| crystal | symmetry | theory | result |
|---|---|---|---|
| CdNd | Pm-3m | r2SCAN | energy above hull (E$_{hull}$) 0.0 meV/atom; density of states at the Fermi level 0.92 per eV per atom; bare Sommerfeld coefficient 4.34 mJ/(mol K²); theoretical density 7.52 g cm⁻³; total magnetic moment without the 4f contribution 0.51 μB per formula unit |
| Ga$_2$AuY$_2$ | C2/m | r2SCAN | energy above hull (E$_{hull}$) 17 meV/atom; atomisation energy per atom 4.31 eV per atom; density of states at the Fermi level 0.39 per eV per atom; bare Sommerfeld coefficient 4.60 mJ/(mol K²); theoretical density 7.79 g cm⁻³; formation energy E$_f$ calculated with spin–orbit coupling (SOC) -0.859 eV per atom |
| Hf2MoPd | Fm-3m | r2SCAN | energy above hull (E$_{hull}$) 46 meV/atom; atomisation energy per atom 6.02 eV per atom; density of states at the Fermi level 0.39 per eV per atom; bare Sommerfeld coefficient 3.68 mJ/(mol K²); theoretical density 13.02 g cm⁻³; formation energy E$_f$ calculated with spin–orbit coupling (SOC) -0.412 eV per atom |
| CaPt2GaSi | P4/nmm | r2SCAN | energy above hull (E$_{hull}$) 0.0 meV/atom; atomisation energy per atom 5.20 eV per atom; density of states at the Fermi level 0.53 per eV per atom; bare Sommerfeld coefficient 6.20 mJ/(mol K²); theoretical density 9.75 g cm⁻³; formation energy E$_f$ calculated with spin–orbit coupling (SOC) -0.990 eV per atom |
| IrCoLa$_4$ | Cmmm | r2SCAN | energy above hull (E$_{hull}$) 60 meV/atom; atomisation energy per atom 4.92 eV per atom; density of states at the Fermi level 0.74 per eV per atom; bare Sommerfeld coefficient 10.50 mJ/(mol K²); theoretical density 6.94 g cm⁻³; formation energy E$_f$ calculated with spin–orbit coupling (SOC) -0.308 eV per atom |
| In$_3$RhSc$_3$Si$_2$ | P-62m | r2SCAN | energy above hull (E$_{hull}$) 114 meV/atom; atomisation energy per atom 4.44 eV per atom; density of states at the Fermi level 0.30 per eV per atom; bare Sommerfeld coefficient 6.48 mJ/(mol K²); theoretical density 6.09 g cm⁻³ |
| Ag$_3$CuCa$_2$ | Fmmm | r2SCAN | energy above hull (E$_{hull}$) 62 meV/atom; atomisation energy per atom 2.97 eV per atom; density of states at the Fermi level 0.36 per eV per atom; bare Sommerfeld coefficient 5.04 mJ/(mol K²); theoretical density 5.77 g cm⁻³ |
| La2Pt3ZnGa4 | P-4m2 | r2SCAN | energy above hull (E$_{hull}$) 16 meV/atom; atomisation energy per atom 4.74 eV per atom; density of states at the Fermi level 0.59 per eV per atom; bare Sommerfeld coefficient 13.8 mJ/(mol K²); theoretical density 10.23 g cm⁻³; formation energy E$_f$ calculated with spin–orbit coupling (SOC) -0.951 eV per atom |